DFT results

trigonal TaNbN₂ [P3m1]; MACE-MPA-0 (machine-learned potential); volume of the conventional unit cell: 51.02 Å³; number of formula units Z: 1; volume per atom: 12.76 Å³
monoclinic Sn₂ZrSiGe₄ [Pm]; LDA; volume of the conventional unit cell: 207.5 Å³; number of formula units Z: 1
tetragonal Ba₃ZnP₂O [P4/mmm]; MACE-MPA-0 (machine-learned potential); volume of the conventional unit cell: 217.9 Å³; number of atoms in the cell: 7; volume per atom: 31.12 Å³
orthorhombic Sc₄Bi₂AsTe [Cmmm]; GGA-PBEsol; volume of the conventional unit cell: 386.8 Å³; number of formula units Z: 2; volume per atom: 24.18 Å³
C15 LaRh₂; AM05; volume of the conventional unit cell: 433.7 Å³; number of atoms in the cell: 24
cubic Fe₃InN [Pm3̄m]; r²SCAN; volume of the conventional unit cell: 60.60 Å³; number of atoms in the cell: 5
hexagonal Zr₂CdC [P6₃/mmc]; r²SCAN; volume of the conventional unit cell (Z = 2): 147.1 Å³
trigonal CoNiAl [P3m1]; GGA-PBE; volume of the conventional unit cell (3 atoms): 35.69 Å³; volume per atom: 11.90 Å³
monoclinic NaSrCaGeN₃ [C2/c]; r²SCAN; volume of the conventional unit cell (56 atoms): 841.1 Å³; volume per atom: 15.02 Å³
KRbPd3Te4 [Fdd2]; MACE-MPA-0 (machine-learned potential); volume of the conventional unit cell (72 atoms): 2254 Å³
delafossite CuScO₂ [R3̄m]; AM05; volume of the conventional unit cell (hexagonal axes, Z = 3): 151.8 Å³
tetragonal ScOCl [P4/nmm]; GGA-PBE (remark: doubtful); volume of the conventional unit cell: 108.8 Å³; number of formula units Z: 2